Computed values

With r²SCAN, we obtain for monoclinic Ni2CuAl2 in C2/c, monoclinic an electronic DOS at the Fermi energy of 0.35 per eV per atom.

With r2SCAN+rVV10, we obtain for orthorhombic BiSb2Se4 in Cmcm, orthorhombic a bismuth electric field gradient (Vzz) of -47.6 ×10²¹ V/m², an asymmetry parameter of the electric field gradient at Bi of 0.12, a Bi quadrupolar coupling constant CQ (absolute value) of 486 MHz, a maximum bismuth nuclear quadrupole resonance (NQR) frequency of 80.9 MHz, an antimony electric field gradient (Vzz) of 7.24 ×10²¹ V/m² and an asymmetry parameter of the electric field gradient at Sb of 0.58.

Calculations on cubic Na3BiO3 in I-43m, cubic with r²SCAN yield a sodium electric field gradient (Vzz) of 1.15 ×10²¹ V/m², an asymmetry parameter of the electric field gradient at Na of 0.35, a Na quadrupolar coupling constant CQ (absolute value) of 2.88 MHz, a maximum sodium nuclear quadrupole resonance (NQR) frequency of 1.47 MHz, a bismuth electric field gradient (Vzz) of -45.0 ×10²¹ V/m² and an asymmetry parameter of the electric field gradient at Bi of 0.00.

With HSE, we obtain for the In–Ga complex (In_{Sn}–Ga_{Sn}) in rutile SnO2 a magnetic moment (q = -1) of 1 μ_B and a magnetic moment (q = -2) of 0 μ_B.

With r²SCAN, we obtain for cubic Cs2PtH6 in Fm-3m, cubic a Fröhlich polaron constant α of conduction electrons of 5.65, an αh of 10.0 and a mean longitudinal optical phonon energy of 20 meV.

Calculations on tetragonal ZrTi2W in P4/mmm, tetragonal with EAM (force field) yield a min. optical phonon freq. at Γ (imag. as negative) of 131.4 1/cm.

With GGA-PBEsol, we obtain for trigonal ZrPd2O6 in P-31m, trigonal (uniaxial [1-100] strain of +1%) (remark: doubtful) a static εr of 23.4.

With GGA-PBEsol, we obtain for wolframite-type MgWO4 in P2/c, monoclinic (ε_biax = +1% in the (001) plane, all other strains zero) an energy difference ΔE with respect to the unstrained lattice of 1.804 meV atom⁻¹ and an average in-plane stress (tensile positive) of 3.057 GPa.